DFT results

According to r²SCAN+U, triclinic Mn4(P4O13)(PO4)(P2O7) [No. 2] has an opposite-spin valence band edge below the VBM of 0.62 eV and an onset of opposite-spin states above the bottom of the conduction band of 1.28 eV.
According to r2SCAN, monoclinic SrYbF5 [No. 15] has an opposite-spin valence band edge below the VBM of 1.00 eV and an onset of opposite-spin states above the bottom of the conduction band of 5.38 eV.